Computed values

r²SCAN run on IrAu5Zn6 in C2/m, #12 finished: conventional cell volume = 367.0 Å³, number of atoms in the cell = 24
r2SCAN+rVV10 run on AgSCl in Cm, #8 finished: conventional cell volume (Z = 4) = 271.9 Å³
r²SCAN run on Ba4Nb4O11 in P4/mmm, #123 finished: conventional cell volume = 275.5 Å³, number of formula units Z = 1
r²SCAN run on Sn3V4O16 in P-1, #2 finished: conventional cell volume (Z = 1) = 313.3 Å³, volume per atom = 13.62 Å³
r²SCAN run on Sr2TiSiO6 in Fm-3m, #225 finished: conventional cell volume (40 atoms) = 430.8 Å³
r2SCANh run on Sr2HfZrSe2S4 in P21/m finished: conventional cell volume = 475.6 Å³, number of formula units Z = 2, volume per atom = 23.78 Å³
MACE-MPA-0 (machine-learned potential) run on ordered Cd0.2Hg0.4Zn0.4Se in I-4m2, #119 finished: conventional cell volume (20 atoms) = 554.8 Å³, volume per atom = 27.74 Å³
LDA run on In4N3As in P3m1, #156 finished: conventional cell volume = 139.3 Å³, number of formula units Z = 1
r²SCAN run on MnPd3Ga2 in P2/m, #10 finished: conventional cell volume = 175.3 Å³, number of formula units Z = 2, volume per atom = 14.61 Å³
rev-vdW-DF2 run on B2NSb in P-6m2, #187 finished: conventional cell volume (Z = 1) = 62.87 Å³
r²SCAN run on LaMg4In2 in P42/mnm, #136 finished: conventional cell volume = 355.7 Å³, number of formula units Z = 2
PBEsol run on Ni5CoCu4Bi2 in Cm finished: conventional cell volume = 314.5 Å³, number of atoms in the cell = 24